First-principles data

According to PBEsol+DMFT, Ni2Cu [C2/c] has an electronic heat capacity coefficient γ of 43.56 mJ/(mol K²).
At the PBEsol+DMFT level, the (100) facet of tetragonal Rh₈Co [I4/mmm] (d_slab = 8.0 Å) (remark: not the ground state) shows an electronic heat capacity coefficient γ of 56.646 mJ/(mol K²).
According to PBEsol+DMFT, monoclinic CsTiSe₂ [C2/c] (-1% isotropic strain within the (100) plane) has an electronic heat capacity coefficient γ of 23.828 mJ/(mol K²).
According to PBEsol+DMFT, monoclinic RuRhFe₂P₄ [Pm] has an electronic heat capacity coefficient γ of 13.568 mJ/(mol K²).
At the PBEsol+DMFT level, cubic Hf₂CrMn [Fm3̄m] shows an electronic heat capacity coefficient γ of 43.12 mJ/(mol K²).
According to PBEsol+DMFT, tetragonal Fe₅B₂Si [I4/mcm] has an electronic heat capacity coefficient γ of 74.736 mJ/(mol K²).
According to PBEsol+DMFT, VReFe4 [F-43m] has an electronic heat capacity coefficient γ of 55.908 mJ/(mol K²).
At the PBEsol+DMFT level, the (110) surface of RuFe2Al3 [P4/mmm] (6.2 Å film) shows an electronic heat capacity coefficient γ of 74.22 mJ/(mol K²).